GeP (R3m), calculated at 600 K
functional: r2SCAN+rVV10
lattice thermal conductivity (kL): 22 W/m·K
isotopically pure lattice thermal conductivity: 24 W/m·K
lattice thermal conductivity at a grain size of 100 nm: 11 W/m·K
lattice contribution to the thermal diffusivity: 12 mm²/s
constant-volume heat capacity: 1.83 MJ/(m³ K)
specific-heat-weighted anharmonic phonon linewidth in percent of frequency: 0.79

AgBi2NbO6 (P2_1/c)
functional: r²SCAN
hull distance: 51 meV atom⁻¹
atomisation energy per atom: 4.77 eV/atom
density: 8.06 g/cm3
spin-orbit-corrected formation energy per atom: -1.590 eV/atom

Cu2PtSi (Imm2)
functional: r²SCAN
formation enthalpy: -0.26 eV/atom

Hf6Rh7Al16 (Fm-3m), neutral Hf vacancy, Hf-rich
functional: r²SCAN
remark: ends as another defect, in which one Rh atom has left its own site and ends 1.0 Å from the empty one
variation of the total magnetic moment: 0.0 μB